Calculated properties

formula & space group & functional & linear-response MFA antiferromagnetic transition temperature T_N [K] \\
\hline
CuNi4O5 & C2/m, monoclinic & r2SCAN linear response & 512 \\